* HfRhPt2 in P4/mmm, tetragonal: DFT (r2SCAN) E above hull 0.0 meV/atom, cohesive energy Ec 6.87 eV per atom, total DOS at the Fermi energy 0.72 per eV per atom, Sommerfeld constant without mass enhancement 6.76 mJ/(mol K²), volumetric mass density 17.81 g/cm3, SOC-corrected formation energy -1.064 eV per atom